Calculated properties

orthorhombic MgAlB$_{4}$ in Immm
functional: PBEsol+D3
volume of the unit cell: 104.5 Å³
number of formula units Z: 2
volume per atom: 8.710 Å³

orthorhombic Ba$_{2}$In$_{2}$Si$_{3}$O$_{10}$S in Pca2$_{1}$
functional: r²SCAN
volume of the unit cell: 1081 Å³
number of formula units Z: 4

hexagonal RbCd(CO$_{3}$)F in P$\bar{6}$m2
functional: r²SCAN
volume of the unit cell: 102.1 Å³
number of formula units Z: 1

tetragonal Cu$_{2}$GaSbSe$_{4}$ in I$\bar{4}$2m
functional: r2SCAN+rVV10
volume of the unit cell: 382.5 Å³
number of formula units Z: 2

trigonal ZrTiS$_{2}$Se$_{2}$ in P3m1
functional: LDA
volume of the unit cell (6 atoms): 124.0 Å³
volume per atom: 20.67 Å³

orthorhombic Li$_{2}$PbTiO$_{4}$ in Pmn2$_{1}$
functional: r²SCAN
volume of the unit cell (16 atoms): 208.0 Å³
volume per atom: 13.00 Å³

RbCoBiCl6 in P312
functional: SevenNet-0 (machine-learned potential)
volume of the unit cell: 288.6 Å³
number of formula units Z: 1

trigonal Sr$_{2}$CN$_{2}$F$_{2}$ in P$\bar{3}$m1
functional: PET-MAD-S 1.6 (machine-learned potential)
volume of the unit cell: 118.0 Å³
number of formula units Z: 1

B2 CoHf in Pm-3m
functional: HSE06
volume of the unit cell: 32.99 Å³
number of formula units Z: 1

cubic Cs$_{4}$ClF$_{3}$ in Pm$\bar{3}$m
functional: PET-OMAD-S (machine-learned potential)
volume of the unit cell (8 atoms): 249.3 Å³

orthorhombic Zr$_{2}$Al$_{3}$ in Fdd2
functional: PBEsol
volume of the unit cell: 731.6 Å³
number of atoms in the cell: 40

orthorhombic NaTeO$_{3}$ in Ima2
functional: r²SCAN
volume of the unit cell (40 atoms): 629.2 Å³

rhombohedral palladium dichloride in R$\bar{3}$
functional: PBE
volume of the unit cell (hexagonal axes, Z = 18): 1624 Å³

tetragonal Ag$_{2}$CuAu$_{2}$ in I4mm
functional: HSE06
volume of the unit cell: 165.0 Å³
number of atoms in the cell: 10
volume per atom: 16.50 Å³

trigonal ZnHgSeTe in P3m1
functional: PBEsol
volume of the unit cell (4 atoms): 113.3 Å³
volume per atom: 28.32 Å³

CaSnO2 in P4mm
functional: PET-OMat-S (machine-learned potential)
volume of the unit cell (Z = 1): 76.72 Å³

Hf2CS MAX phase in P63/mmc
functional: PBEsol
volume of the unit cell (8 atoms): 115.8 Å³
volume per atom: 14.48 Å³

kagome CoSn
functional: r²SCAN
volume of the unit cell (6 atoms): 99.96 Å³
volume per atom: 16.66 Å³

chalcopyrite ZnSnP2 in I-42d
functional: LDA
volume of the unit cell (16 atoms): 351.5 Å³

trigonal TlScCdF$_{6}$ in P312
functional: r2SCANh
volume of the unit cell (9 atoms): 165.8 Å³

tetragonal TeMoS$_{6}$ in P4/mmm
functional: PBE
volume of the unit cell (8 atoms): 239.4 Å³

triclinic PoSe$_{2}$ in P$\bar{1}$
functional: LDA
volume of the unit cell: 80.89 Å³
number of formula units Z: 1

C40 tantalum disilicide in P6$_{4}$22
functional: HSE06
volume of the unit cell (9 atoms): 129.5 Å³

Al2BiSb in I-42d
functional: HSE06+D3
volume of the unit cell (16 atoms): 468.2 Å³

CaNbN2 in R-3m
functional: r²SCAN
volume of the unit cell (hexagonal axes): 145.1 Å³
number of formula units Z: 3

cubic HfFe$_{2}$Ge in Fm$\bar{3}$m
functional: vdW-DF
volume of the unit cell (Z = 4): 223.4 Å³

tetragonal TiTaAl$_{2}$ in P4/mmm
functional: PBE
volume of the unit cell: 65.64 Å³
number of formula units Z: 1

NiAuF6 in P-1
functional: r2SCAN+U
volume of the unit cell (8 atoms): 112.1 Å³

ScSnS2Br in Pnma
functional: r2SCAN+rVV10
volume of the unit cell: 490.0 Å³
number of formula units Z: 4
volume per atom: 24.50 Å³

bulk Janus 3R-MoSSe
functional: rev-vdW-DF2
volume of the unit cell (hexagonal axes, Z = 3): 172.2 Å³

trigonal KZr$_{5}$N$_{6}$ in P$\bar{3}$m1
functional: r²SCAN
volume of the unit cell: 157.4 Å³
number of atoms in the cell: 12

monoclinic Ca$_{4}$Zr$_{5}$Te$_{4}$O$_{26}$ in C2
functional: r²SCAN
volume of the unit cell: 1041 Å³
number of atoms in the cell: 78
volume per atom: 13.34 Å³